PBEsol+DMFT predicts that Co1 Ni5 Pd2(001) surface (Immm, No. 71) (film 7.5 angstroms in thickness) has an electronic heat capacity coefficient γ of 193.44 mJ/(mol K²).
PBEsol+DMFT gives Al6 Co3 Ni2 Rh1 (I4/mmm, No. 139) an electronic heat capacity coefficient γ of 25.81 mJ/(mol K²).
PBEsol+DMFT gives Ti3NiTe6 (R-3) an electronic heat capacity coefficient γ of 18.15 mJ/(mol K²).
PBEsol+DMFT predicts that Co2 Mn1 Pt8 (C2/m, No. 12) (using the MnCo2Ni8 cell parameters) has an electronic heat capacity coefficient γ of 62.65 mJ/(mol K²).
PBEsol+DMFT predicts that NbS (niobium(II) sulfide) (P-6m2, No. 187) (-2% (10-10) biaxial strain) has an electronic heat capacity coefficient γ of 3.518 mJ/(mol K²).
PBEsol+DMFT gives Ru1 Ta5 (Cmmm, No. 65) an electronic heat capacity coefficient γ of 10.800 mJ/(mol K²).
PBEsol+DMFT predicts that Nb2 O6 Ta1(001) surface (P42/mnm, No. 136) (film 8.7 angstroms in thickness) has an electronic heat capacity coefficient γ of 12.654 mJ/(mol K²).
PBEsol+DMFT predicts that Al1 Mn1 Si1(001) surface (P4/nmm, No. 129) (film 11.4 angstroms in thickness) has an electronic heat capacity coefficient γ of 30.81 mJ/(mol K²).